DFT results

Task: estimate the GGA-PBEsol result for wurtzite-derived zinc silicon nitride.
Answer: unit-cell volume 164.5 Å³, number of formula units Z 4 and volume per atom 10.28 Å³

Task: estimate the r²SCAN+SOC result for Ba$_4$Zn$_2$In in R-3m.
Answer: unit-cell volume (hexagonal axes, Z = 3) 847.2 Å³ and volume per atom 40.34 Å³

Q: What does r²SCAN give for MgSiF6 in R-3?
A: The unit-cell volume (hexagonal axes) is 269.3 Å³ and the number of formula units Z is 3.

Task: estimate the r²SCAN result for CaLa in P-6m2.
Answer: unit-cell volume (2 atoms) 79.44 Å³

Q: What does GGA-PBE give for RbY(TeO3)2 in Pnma?
A: The unit-cell volume is 782.8 Å³ and the number of formula units Z is 4.

Q: What does r²SCAN+rVV10 give for Cs$_2$GeCl$_4$ in Pnma?
A: The unit-cell volume is 941.6 Å³ and the number of atoms in the cell is 28.

Q: What does r²SCAN+U give for CrVO4-type titanium(III) phosphate?
A: The unit-cell volume (Z = 4) is 270.7 Å³ and the volume per atom is 11.28 Å³.

Q: What does PBE+D3(BJ) give for chalcopyrite cadmium silicon arsenide?
A: The unit-cell volume is 384.6 Å³ and the number of atoms in the cell is 16.